r2SCAN meta-GGA predicts that K$_2$AsF$_5$ (Cmcm, #63) has a bulk modulus B$_0$ of 30 GPa.